First-principles data

Within r2SCAN, PtSrSb [P-6m2] is found to have an electrical resistivity due to phonon scattering at 300 K along the least resistive direction of 18.69 μΩ·cm, a ratio of the largest to the smallest principal resistivity of 5.68, a Ziman resistivity ρe-ph at T = 77 K (r²SCAN) of 5.64 μΩ·cm, a r2SCAN relative temperature coefficient of the electron-phonon resistivity, d(ln ρ)/dT, at 300 K of 0.342 % per K, a r2SCAN Drude scattering time τ at 300 K of 8.3 fs and an unscreened plasma frequency ωp from the r²SCAN functional of 4.79 eV.

Within PBEsol, Ag3Mn [Imma] is found to have an electrical resistivity due to phonon scattering at 300 K along the least resistive direction of 10.51 μΩ·cm, a magnitude of the average transport spin polarization (electron–phonon scattering only) of 0.00 % and a max. current spin polarization P_max over all directions (e–ph scattering only) of 0.00 %.